At the r2SCAN level, CaHfN2 [P43212] shows a total magnetic moment per formula unit of 0.00 μB.
According to optPBE-vdW, CGa2Ti6 [Fm-3m] has a total magnetic moment of 1.94 μB per formula unit.
According to HSE06, Bi2O4SZr [P4/mmm] has a magnetic moment per formula unit of 0.00 μB.
According to r2SCAN, CuGa2Ir2Ti2V [P-4m2] (remark: another spin order may be lower) has a total magnetic moment of 2.05 μB per formula unit.
At the vdW-DF2 level, Ag7Co [I4/mmm] shows a total spin moment of 0.00 μB/formula unit.
At the r2SCAN level, CsIr2Al9 [I41/amd] shows a magnetic moment per formula unit of 0.00 μB.
According to r2SCAN, CdMg2S3 [I4/mmm] has a total spin moment of 0.00 μB/formula unit.
At the r2SCAN level, hafnium(II) oxide (HfO) [P-62m] shows a net magnetic moment of 0.00 μB per formula unit.
According to PBEsol, As2Fe2K [I4/mmm] (remark: other calculations of this phase find no net moment) has a net moment of 1.40 μB/formula unit.
At the PBEsol+U level, CaCrLa2O6 [R-3] (remark: another spin order may be lower) shows a total spin moment of 2.0 μB per formula unit.
At the r2SCAN level, Na2Sr(O2)2 [I-42d] shows a total magnetic moment of 0.00 μB/formula unit.
At the r2SCAN level, mercuric molybdate (HgMoO4) [C2/c] shows a total spin moment of 0.00 μB/formula unit.
At the RPBE level, As2NiO6 [P-31m] (remark: other calculations of this phase find no net moment) shows a total spin moment of 2.00 μB per formula unit.
According to TPSSh, C16H24F4CuN2 [C2] (remark: another spin order may be lower) has a total magnetic moment per formula unit of 1.00 μB.
At the r2SCANh level, LiNb6O12 [C2/c] (remark: the magnetic order is undecided) shows a net moment of 0.08 μB/formula unit.
At the r2SCAN+D4 level, BiBr2LaO2 [P21/m] shows a total spin moment of 0.00 μB/formula unit.
According to r2SCAN+U, Li2FeF4 [P42/mnm] has a magnetic moment of 0.00 μB per formula unit.
At the r2SCAN level, MgNiPt4Zn4 [P21/m] shows a net moment of 0.00 μB per formula unit.
At the r2SCAN level, In2SSc2 [R-3m] shows a net magnetic moment per formula unit of 0.00 μB.
According to r2SCAN, Ba3F2K2Nb14O23Zr2 [I4/mmm] has a magnetic moment of 0.00 μB/formula unit.
According to PBE, magnesium antimonate (MgSb2O6) [P-31m] has a total spin moment per formula unit of 0.00 μB.
According to r2SCAN, AlTi15O32 [I-4m2] (remark: the magnetic order is undecided) has a net moment of 0.99 μB/formula unit.
At the r2SCAN level, AlFeLa2Se6 [Fm-3m] (remark: another spin order may be lower) shows a total spin moment of 4.85 μB per formula unit.
At the r2SCAN+U level, BrO2PuSr [P21/m] shows a total spin moment of 0.00 μB/formula unit.
At the r2SCAN+U level, PdTiCl6 [I4122] shows a magnetic moment per formula unit of 0.00 μB.
At the r2SCAN level, B2Co3Mn3 [Pmmm] shows a total magnetic moment of 13.77 μB/formula unit.
According to PBEsol, Fe3Ni5Pt2 [C2/m] (remark: another spin order may be lower) has a net magnetic moment per formula unit of 12.09 μB.
At the r2SCAN level, MnSe [P-3m1] shows a magnetic moment per formula unit of 0.00 μB.
At the r2SCAN+rVV10 level, Ge2In2Te5 [P-31m] shows a net moment of 0.00 μB per formula unit.
According to rev-vdW-DF2, Sr2NbWO5N [Pmmm] has a magnetic moment of 0.00 μB per formula unit.
At the r2SCAN level, AsCCr3 [Cmcm] (remark: not the ground state) shows a total spin moment of 5.47 μB/formula unit.
According to r2SCAN+rVV10, CuZnI3 [Cm] has a net magnetic moment of 0.00 μB/formula unit.